Calculated properties

According to PBEsol, antiperovskite Sc3AlC (space group Pm-3m) has a unit cell volume (5 atoms) of 89.38 Å³. According to r2SCAN, ordered Mo0.5W0.5S3 (space group P4mm) has a volume of the conventional unit cell of 240.4 Å³ and a number of atoms in the cell of 8. According to r2SCAN, Ba2NiGe2 (space group C2/m) has a cell volume (20 atoms) of 541.4 Å³. According to r2SCAN, Sn3Si2O(PO4)6 (space group R-3) has a volume of the conventional unit cell (hexagonal axes) of 1558 Å³, a number of formula units Z of 3 and a volume per atom of 14.43 Å³. At the MEAM (force field) level, Si3C (space group R3m) (remark: doubtful: it relaxed to a cell whose proportions differ from the given one's by over 8%) shows a unit cell volume (hexagonal axes) of 183.4 Å³, a number of atoms in the cell of 12 and a volume per atom of 15.28 Å³. At the r2SCAN level, LaNiH4 (space group Cmcm) shows a unit cell volume of 228.0 Å³ and a number of atoms in the cell of 24. At the PBEsol level, CoNi3 (space group Pmmn) shows a cell volume of 83.24 Å³ and a number of atoms in the cell of 8. According to rVV10, ordered GeS0.4Se1.2Te0.4 (space group P3m1) has a unit cell volume (15 atoms) of 362.7 Å³ and a volume per atom of 24.18 Å³. At the r2SCAN level, Ga27As25N2 (space group P1) shows a conventional cell volume (Z = 1) of 1171 Å³. According to r2SCAN, Ta2Nb2Pt (space group Cm) has a unit cell volume (10 atoms) of 173.8 Å³ and a volume per atom of 17.38 Å³. At the BEEF-vdW level, TaMoSi2P2 (space group P4mm) shows a unit cell volume (6 atoms) of 88.56 Å³ and a volume per atom of 14.76 Å³. According to r²SCAN+rVV10, NaBeF3 (space group P21/c) has a unit-cell volume (Z = 4) of 231.2 Å³.